HSE06+BSE run on Y2Pd2O5 (yttrium palladium oxide) [P4_2/m] finished: E_opt (first bright exciton) = 2.759 eV
r2SCAN+rVV10 run on tetragonal spinel trimanganese tetroxide (remark: with HSE06's ε∞) finished: frequency of the highest optical mode at Γ with LO–TO splitting = 711 cm^-1
DFT (r2SCAN) run on Hf2TiO5 (hafnium titanium oxide) [Cmc2_1] finished: cell volume per atom = 13.7 Å³/atom
r2SCAN+rVV10 run on CsNa2Pu2Br7 (cesium sodium plutonium bromide) [I4/mmm] finished: Pu spin moment magnitude (with SOC) = 5.29 Bohr magnetons, spin contribution to the total magnetic moment with SOC = 11.72 μB per formula unit
DFT (r2SCAN) run on Tm3Au3Sb4 (thulium gold antimonide) [I-43d], at 300 K finished: phonon frequency below which 50% of the heat is carried = 25 cm^-1, phonon frequency below which 90% of the heat is carried = 69 cm^-1
DFT (r2SCAN) run on RbLaW2O8 [C2/m] finished: W 5d orbital occupancy per atom = 3.1, W 5d-band center vs. VBM (occupied states) = -3.77 eV, O 2p orbital occupancy per atom = 4.8, O 2p-band center vs. VBM (occupied states) = -2.02 eV
DFT (r2SCAN) run on Cu6AlO8Cl [R-3m] finished: Cu 3d contribution to N(EF) in states per eV per Cu atom = 0.12, Al 3p contribution to N(EF) in states per eV per Al atom = 0.004, Cl 3p contribution to N(EF) in states per eV per Cl atom = 0.006, O 2p contribution to N(EF) in states per eV per O atom = 0.096
HSEsol run on Ruddlesden-Popper Ba2ZrO4 [I4/mmm], In substituting for Zr, 1 in 5 finished: theoretical maximum bandgap in the neighbourhood of the Fermi energy = 4.206 eV, theoretical energy gap between occupied and unoccupied states = 0.544 eV, net spin magnetisation per cell = 1 Bohr magnetons, largest local magnetic moment (spin contribution) = 0.359 Bohr magnetons